Task: estimate the r²SCAN+rVV10 result for amorphous Si54Mg27B10Ca9 oxynitride with 23% N (remark: a learned potential made the glass).
Answer: S_vib(300 K) 1.68 k_B per atom and zero-point energy per atom 98.0 meV per atom

Q: What does r²SCAN+rVV10 give for amorphous As4SeS5 (remark: a learned potential made the glass)?
A: The S_vib(300 K) is 4.26 k_B per atom and the zero-point energy per atom is 35.3 meV per atom.

Task: estimate the r²SCAN+rVV10 result for amorphous Sn39Ga22Zn22Al17 oxide (remark: a learned potential made the glass).
Answer: S_vib(300 K) 2.29 k_B per atom and zero-point energy per atom 71.1 meV per atom

Task: estimate the r²SCAN+rVV10 result for amorphous Ge-Te-Ga (32 at.% Te and 30 at.% Ga, balance Ge) (remark: a learned potential made the glass).
Answer: S_vib(300 K) 4.81 k_B per atom and zero-point energy per atom 26.1 meV per atom

Task: estimate the r²SCAN+rVV10 result for amorphous Ti92Nb8 oxide (remark: a learned potential made the glass).
Answer: S_vib(300 K) 2.07 k_B per atom and zero-point energy per atom 74.4 meV per atom

Q: What does r2SCAN meta-GGA give for Co-B-Cr glass (20 at.% B and 5 at.% Cr, balance Co) (remark: a learned potential made the glass)?
A: The S_vib(300 K) is 3.01 k_B per atom and the zero-point energy per atom is 49.2 meV per atom.

Task: estimate the r²SCAN+rVV10 result for amorphous Hf21.4Si13.1O58.3N7.2 (remark: a learned potential made the glass).
Answer: S_vib(300 K) 2.14 k_B per atom and zero-point energy per atom 81.9 meV per atom

Task: estimate the r²SCAN+rVV10 result for amorphous aluminum lanthanum yttrium titanium oxide (Al0.5La0.3Y0.13Ti0.07O1.535) (remark: a learned potential made the glass).
Answer: S_vib(300 K) 2.26 k_B per atom and zero-point energy per atom 73.5 meV per atom

Task: estimate the r²SCAN+rVV10 result for amorphous Al34.6Ba5.5Sr5.5O37.6N16.9 (remark: a learned potential made the glass).
Answer: S_vib(300 K) 2.00 k_B per atom and zero-point energy per atom 81.9 meV per atom

Task: estimate the r²SCAN+rVV10 result for amorphous Si24.1Al17.5O26.3N32.1 (remark: a learned potential made the glass).
Answer: S_vib(300 K) 1.41 k_B per atom and zero-point energy per atom 103 meV per atom

Task: estimate the r²SCAN+rVV10 result for amorphous hafnium yttrium oxide (Hf0.6Y0.4O1.8) (remark: a learned potential made the glass).
Answer: S_vib(300 K) 2.54 k_B per atom and zero-point energy per atom 64.0 meV per atom

Task: estimate the r²SCAN+rVV10 result for amorphous Si60B32Al8 oxynitride with 50% N (remark: a learned potential made the glass).
Answer: S_vib(300 K) 1.35 k_B per atom and zero-point energy per atom 116 meV per atom

Q: What does r²SCAN+rVV10 give for amorphous hafnium titanium lanthanum barium oxide (Hf0.48Ti0.22La0.2Ba0.1O1.8) (remark: a learned potential made the glass)?
A: The S_vib(300 K) is 2.63 k_B per atom and the zero-point energy per atom is 64.0 meV per atom.

Task: estimate the r2SCAN meta-GGA result for amorphous Fe53B33Co14 (remark: a learned potential made the glass).
Answer: S_vib(300 K) 2.67 k_B per atom and zero-point energy per atom 56.9 meV per atom

Q: What does r²SCAN+rVV10 give for amorphous Ge40S33Te27 (remark: a learned potential made the glass)?
A: The S_vib(300 K) is 4.56 k_B per atom and the zero-point energy per atom is 31.3 meV per atom.

Task: estimate the r2SCAN meta-GGA result for Fe-Si-B glass (20 at.% Si and 12 at.% B, balance Fe) (remark: a learned potential made the glass; some cells are partly ordered).
Answer: S_vib(300 K) 2.93 k_B per atom and zero-point energy per atom 49.2 meV per atom

Q: What does r²SCAN+rVV10 give for amorphous Sn62Ga20Hf10Si8 oxide (remark: a learned potential made the glass)?
A: The S_vib(300 K) is 2.31 k_B per atom and the zero-point energy per atom is 72.0 meV per atom.

Q: What does r²SCAN+rVV10 give for amorphous C42B33H25 at 2.004 g/cm³ (remark: a learned potential made the glass)?
A: The S_vib(300 K) is 0.724 k_B per atom and the zero-point energy per atom is 180 meV per atom.

Q: What does r²SCAN+rVV10 give for amorphous Zr31.8La5.6O43.8N18.8 (remark: a learned potential made the glass)?
A: The S_vib(300 K) is 2.42 k_B per atom and the zero-point energy per atom is 65.3 meV per atom.

Task: estimate the r²SCAN+rVV10 result for amorphous Si41.4O10N48.6 (remark: a learned potential made the glass).
Answer: S_vib(300 K) 1.21 k_B per atom and zero-point energy per atom 111 meV per atom

Q: What does r²SCAN+rVV10 give for amorphous Se-Si-Ge (32 at.% Si and 25 at.% Ge, balance Se) (remark: a learned potential made the glass)?
A: The S_vib(300 K) is 3.96 k_B per atom and the zero-point energy per atom is 38.8 meV per atom.

Task: estimate the r²SCAN+rVV10 result for amorphous SiN0.351 (density 2.586 g/cm³) (remark: a learned potential made the glass).
Answer: S_vib(300 K) 1.91 k_B per atom and zero-point energy per atom 80.3 meV per atom

Task: estimate the r²SCAN+rVV10 result for amorphous ITO (In:Sn = 78:22) (remark: a learned potential made the glass).
Answer: S_vib(300 K) 2.66 k_B per atom and zero-point energy per atom 61.9 meV per atom

Q: What does r²SCAN+rVV10 give for amorphous hafnium strontium oxide (Hf0.74Sr0.26O1.74) (remark: a learned potential made the glass)?
A: The S_vib(300 K) is 2.65 k_B per atom and the zero-point energy per atom is 63.0 meV per atom.